PBEsol+DMFT at 600 K with a fixed double counting run on NbMnSi (space group P-62m), double counting: fixed, kelvin: 600 finished: magnetic ions' share of the states at the poorer edge of the gap by DMFT, taken as 0 if there is no gap or a wide band sets it = 0.0 %, mean lasting moment of the Mn atoms by DMFT = 1.6 μB